Simulation summary

Within r2SCAN+rVV10, AuCN (#183) is found to have a conventional cell volume (3 atoms) of 48.57 Å³.

Within CAM-B3LYP, CdAlSbSe (R3m) is found to have a conventional cell volume (hexagonal axes) of 348.0 Å³ and a number of atoms in the cell of 12.

Gd3Si7 (#65) was studied in HSEsol, where its unit cell volume equals 374.7 Å³ and its number of formula units Z equals 2.

Within DFT (LDA), SnCdCu2Te4 (#39) is found to have a volume of the conventional unit cell (Z = 4) of 934.5 Å³.

CaNi2LiZn2 (P-3m1) was studied in DFT-r2SCAN, where its conventional cell volume (6 atoms) equals 97.58 Å³ and its volume per atom equals 16.26 Å³.

Within DFT-r2SCAN, Be4W3Ti3Si2 (#38) is found to have a unit-cell volume of 304.1 Å³ and a number of atoms in the cell of 24.

Cd3Co2Eu (#63) was studied in PBE+U, where its unit cell volume equals 505.7 Å³ and its number of atoms in the cell equals 24.

KRb4H5 (#166) was studied in BEEF-vdW, where its conventional cell volume (hexagonal axes) equals 830.0 Å³ and its number of formula units Z equals 3.

Within r2SCAN0, AuGa2 (Fm-3m) is found to have a volume of the unit cell of 219.6 Å³ and a number of atoms in the cell of 12.

cubic perovskite HfSrO3 was studied in MACE-MPA-0 (machine-learned potential), where its unit cell volume (Z = 1) equals 70.98 Å³.

Sn3Hf5Ba (#63) was studied in DFT-r2SCAN, where its conventional cell volume (144 atoms) equals 3826 Å³ and its volume per atom equals 26.57 Å³.

Within optB86b-vdW, Sr2Co2GaGe (P4mm) is found to have a cell volume V of 130.7 Å³ and a number of atoms in the cell of 6.

Li5NCl2 (#166) was studied in DFT-r2SCAN, where its unit cell volume (hexagonal axes, Z = 3) equals 324.6 Å³.

marcasite FeTe2 (#58) was studied in MACE-MPA-0 (machine-learned potential), where its unit-cell volume (6 atoms) equals 123.5 Å³.

Within DFT-PBE, CdP2O6 (#121) is found to have a unit-cell volume (36 atoms) of 796.3 Å³.

Within DFT (LDA), InCuAu (#216) is found to have a volume of the unit cell (Z = 4) of 227.7 Å³.

Within r2SCAN+U, monoclinic WO2 (#14) is found to have a unit cell volume of 137.0 Å³ and a number of formula units Z of 4.

Within DFT (LDA), WSe3 (#2) is found to have a cell volume of 352.3 Å³, a number of atoms in the cell of 16 and a volume per atom of 22.02 Å³.

BiPdNd (#216) was studied in r2SCAN+rVV10, where its unit cell volume (12 atoms) equals 312.4 Å³ and its volume per atom equals 26.03 Å³.

PdIrLaSi2 (#119) was studied in DFT-r2SCAN, where its unit cell volume equals 179.1 Å³, its number of formula units Z equals 2 and its volume per atom equals 17.91 Å³.

Mo2AsP2 (Cm) was studied in PET-MAD-S 1.6 (machine-learned potential), where its cell volume equals 323.5 Å³ and its number of atoms in the cell equals 20.

Within DFT-r2SCAN, TaSbO4F2 (#12) is found to have a unit-cell volume (Z = 12) of 1415 Å³.

Ga2InAlN2As2 (#6) was studied in DFT-HSE06, where its cell volume V (8 atoms) equals 138.1 Å³.

corundum-type Ti2O3 (#167) was studied in SevenNet-0 (machine-learned potential), where its cell volume V (hexagonal axes) equals 316.8 Å³ and its number of formula units Z equals 6.